## Ce₃Np₂O₁₀ [R3̄m, No. 166]
DFT (r2SCAN) results
conventional cell volume (hexagonal axes, Z = 3): 600.8 Å³

## RbScSe₂ [R3̄m, No. 166]
DFT (r2SCAN) results
conventional cell volume (hexagonal axes, 12 atoms): 331.9 Å³

## Ba₂HIO [C2/m, No. 12]
MACE-MPA-0 (machine-learned potential) results
conventional cell volume: 596.8 Å³
number of atoms in the cell: 20

## CdTe₆Zn₅ [P3m1, No. 156]
PBE+D3 results
conventional cell volume: 354.0 Å³
number of atoms in the cell: 12

## S₂Se₁₄TlV₈ [Pm, No. 6]
DFT (r2SCAN) results
conventional cell volume: 636.2 Å³
number of atoms in the cell: 25

## Ga6Al4P8SbAs [Pm]
DFT (r2SCAN) results
conventional cell volume: 426.8 Å³
number of formula units Z: 1

## AgCo [Cmmm, No. 65]
DFT-PBE results
conventional cell volume (4 atoms): 58.97 Å³
volume per atom: 14.74 Å³

## Ge₂N₄Si [R3m, No. 160]
PET-MAD-S 1.6 (machine-learned potential) results
conventional cell volume (hexagonal axes, 42 atoms): 390.5 Å³
volume per atom: 9.297 Å³

## CuInOTe [Pmm2, No. 25]
DFT-PBEsol results
conventional cell volume (4 atoms): 81.55 Å³

## AlGaN₄Sc₂ [P2/m, No. 10]
PET-OMat-S (machine-learned potential) results
conventional cell volume (8 atoms): 82.60 Å³

## Ti3TaIr12 [P4/mmm]
DFT (r2SCAN) results
conventional cell volume: 230.6 Å³
number of atoms in the cell: 16

## Hf₂OZr₂ [P4/mmm, No. 123]
AM05 results
conventional cell volume (5 atoms): 89.41 Å³
volume per atom: 17.88 Å³